* Mg₃PbSe (R3̄m): r2SCAN+rVV10 formation enthalpy -0.25 eV atom⁻¹
* NaO₆SbTe (Imma): r²SCAN formation enthalpy -1.43 eV atom⁻¹
* MoTcN10Cl5 (Pm): r²SCAN formation enthalpy -0.39 eV atom⁻¹
* F₅Li₂MoN (P1): r²SCAN formation enthalpy -2.57 eV atom⁻¹
* H₆MgNi₂Ti (Amm2): r²SCAN formation enthalpy -0.25 eV atom⁻¹
* As2P12Se6 (P1): r2SCAN+D4 formation enthalpy -0.03 eV atom⁻¹
* Ca₂CsF₆K (Fm3̄m), non-spin-polarized: r²SCAN formation enthalpy -3.71 eV atom⁻¹
* IrNb₃Ni₄Pt₂ (C2/m): r²SCAN formation enthalpy -0.45 eV atom⁻¹
* Cl₁₂Na₅Ti₂ (P3̄): r2SCAN+rVV10 formation enthalpy -2.01 eV atom⁻¹
* Mn₃Rb₂Te₄ (Ccce): r2SCAN+rVV10 formation enthalpy -0.91 eV atom⁻¹
* As₃CoFe₂Ti₃ (Amm2): r²SCAN formation enthalpy -0.69 eV atom⁻¹
* Be₂BiCu₄Mn₃ (P4/nmm): r2SCAN+rVV10 formation enthalpy 0.02 eV atom⁻¹
* Br₃Cl₃Ni₂Rb₂ (P6₃/mmc): r2SCAN+rVV10 formation enthalpy -1.41 eV atom⁻¹
* O₁₃Pa₂Sr₂Th₃ (R3̄m): r²SCAN formation enthalpy -3.90 eV atom⁻¹
* CsPbSb (C2/m): r2SCAN+rVV10 formation enthalpy -0.46 eV atom⁻¹
* CCdSe₃ (R3̄c): SevenNet-0+D3(BJ) (machine-learned potential) formation enthalpy 0.19 eV atom⁻¹